Simulation summary

r2SCAN run on SrPd2Cd9 (space group I41/amd) finished: net magnetic moment = 0.00 μB/atom
HISS run on NiAg2GeSe4 (space group #82), spins antiparallel between neighbouring (110) planes (remark: doubtful) finished: net magnetic moment = 0.00 μB/atom
r2SCAN run on InRu5Ta4 (space group #123) finished: net magnetic moment = 0.16 μB/atom
r2SCAN run on SnPt5Mn (space group #123) finished: net magnetic moment = 0.62 μB/atom
r2SCAN run on γ-MoC finished: net magnetic moment = 0.00 μB/atom
r2SCAN run on GaSbO4 (space group #113) finished: net magnetic moment = 0.00 μB/atom
r2SCAN run on Ti4RhCo3 (space group P4/mmm), on the lattice of Sc4RhCo3 finished: net magnetic moment = 0.43 μB/atom
r2SCAN run on Al3IrTi (space group #221) finished: net magnetic moment = 0.00 μB/atom
r2SCAN run on AlCoFe14 (space group #65) finished: net magnetic moment = 2.39 μB/atom
r²SCAN+rVV10 run on Bi2PuLi2Na (space group #164) finished: net magnetic moment = 0.00 μB/atom
r2SCAN run on Co7Fe (space group #123) finished: net magnetic moment = 1.94 μB/atom
r2SCAN run on FePd (space group P4/nmm) finished: net magnetic moment = 1.70 μB/atom; vs observed: FePd (disordered fcc, Fm-3m): saturation moment per atom 1.5 μB (298 K, atomically disordered)